With MACE-MPA-0 (machine-learned potential), we obtain for tetragonal Hf4NiGe [I422] a unit cell volume (12 atoms) of 226.2 Å³ and a volume per atom of 18.85 Å³.
Calculations on monoclinic tin(IV) selenite (Sn(SeO3)2) [P21/c] with DFT (r2SCAN) yield a unit cell volume of 270.7 Å³ and a number of formula units Z of 2.
With DFT (r2SCAN), we obtain for cubic HfRu3C [Pm-3m] a unit cell volume (5 atoms) of 66.90 Å³.
Calculations on monoclinic C18H6F6N2O4 [P21/c] with r²SCAN+rVV10 yield a unit cell volume of 740.2 Å³ and a number of atoms in the cell of 72.
With r²SCAN+rVV10, we obtain for In2Te3 [R3m] a unit cell volume (hexagonal axes, Z = 3) of 511.4 Å³.
With revPBE, we obtain for tetragonal potassium bifluoride a unit cell volume (16 atoms) of 244.2 Å³.
With r²SCAN+rVV10, we obtain for monoclinic Mo4Te3 [P21/m] a unit cell volume (Z = 10) of 1749 Å³.
With DFT (PBEsol), we obtain for V2Al [Cmcm] a unit cell volume of 163.3 Å³ and a number of atoms in the cell of 12.
Calculations on Zr2AuAg [Pmmm] with HISS+SOC (remark: doubtful: it relaxed to a cell whose proportions differ from the given one's by over 8%) yield a unit cell volume of 78.38 Å³, a number of formula units Z of 1 and a volume per atom of 19.59 Å³.
With DFT (r2SCAN), we obtain for tetragonal Zr4N3 [P4/mmm] a unit cell volume (21 atoms) of 290.2 Å³ and a volume per atom of 13.82 Å³.
With hybrid DFT (HSE06), we obtain for W5MoAl2 [P-4m2] a unit cell volume of 121.6 Å³ and a number of formula units Z of 1.
With DFT (r2SCAN), we obtain for Pb2SnF6 [P31m] a unit cell volume of 147.9 Å³, a number of formula units Z of 1 and a volume per atom of 16.43 Å³.
With PW91, we obtain for rhombohedral SrCa2Ga3Ge3H3 [R3] a unit cell volume (hexagonal axes, 36 atoms) of 669.8 Å³.
With DFT (r2SCAN), we obtain for orthorhombic Li3MgAlTe2S2 [Pnma] a unit cell volume of 821.5 Å³, a number of formula units Z of 4 and a volume per atom of 22.82 Å³.
Calculations on monoclinic SiC3O8 [C2] with DFT (PBEsol) yield a unit cell volume of 207.2 Å³ and a number of atoms in the cell of 24.
Calculations on orthorhombic GaAlBAs3 [Imm2] with hybrid DFT (HSE06) yield a unit cell volume (Z = 2) of 235.2 Å³ and a volume per atom of 19.60 Å³.
With DFT (r2SCAN), we obtain for hexagonal CoRu3 [P63/mmc] a unit cell volume (8 atoms) of 102.2 Å³ and a volume per atom of 12.77 Å³.
Calculations on orthorhombic calcium hexafluorozirconate (CaZrF6) [Cmme] with DFT (PBEsol) yield a unit cell volume of 406.6 Å³, a number of atoms in the cell of 32 and a volume per atom of 12.71 Å³.
Calculations on monoclinic Ti4Bi2SbAs5 [Pm] with DFT (r2SCAN) yield a unit cell volume of 232.3 Å³ and a number of formula units Z of 1.
Calculations on orthorhombic Lu6Co2In [Immm] with DFT (r2SCAN) yield a unit cell volume of 834.5 Å³ and a number of formula units Z of 4.
Calculations on monoclinic NaFeSiBO6 [P21] with DFT (r2SCAN) yield a unit cell volume of 382.8 Å³, a number of formula units Z of 4 and a volume per atom of 9.570 Å³.
Calculations on Si4C3Ge [Pmm2] with DFT (r2SCAN) yield a unit cell volume (Z = 1) of 98.49 Å³.
With DFT (r2SCAN), we obtain for triclinic GaSiBO5 [P1] a unit cell volume (80 atoms) of 844.0 Å³.
Calculations on SrCu2Ge2 [I4/mmm] with DFT (r2SCAN) yield a unit cell volume of 184.3 Å³ and a number of atoms in the cell of 10.
Calculations on tetragonal Ag2Sn2Si3P6 [I-42m] with DFT (r2SCAN) yield a unit cell volume (Z = 4) of 1091 Å³ and a volume per atom of 20.99 Å³.
Calculations on tetragonal MnIr4Ge6 [I-42m] with DFT (r2SCAN) (remark: not the ground state) yield a unit cell volume of 379.2 Å³, a number of formula units Z of 2 and a volume per atom of 17.24 Å³.
Calculations on Mn4Co8Pb3Si [R-3m] with DFT (PBEsol) yield a unit cell volume (hexagonal axes, Z = 3) of 617.0 Å³.
With DFT (r2SCAN), we obtain for tetragonal ordered Mg0.75Zn0.25O [I4/mmm] a unit cell volume of 150.4 Å³, a number of atoms in the cell of 16 and a volume per atom of 9.400 Å³.
With DFT (r2SCAN), we obtain for BaAgSi6 [P4/mmm] a unit cell volume (Z = 1) of 157.7 Å³.
With SevenNet-l3i5 (machine-learned potential), we obtain for TeO2 [P43212] a unit cell volume (12 atoms) of 188.8 Å³.
With vdW-DF3-opt1, we obtain for trigonal CuZrN2 [P3m1] a unit cell volume (4 atoms) of 47.18 Å³.
With r²SCAN+rVV10, we obtain for cubic MnRh2Ga [Fm-3m] a unit cell volume of 215.9 Å³ and a number of atoms in the cell of 16.